Pt6MnTi5 (Immm) / r2SCAN / stiffness matrix element C44 113 GPa / stiffness matrix element C55 146 GPa / stiffness matrix element C66 115 GPa
InAlBP3 (Pmn21) / PBEsol / bulk modulus K 91 GPa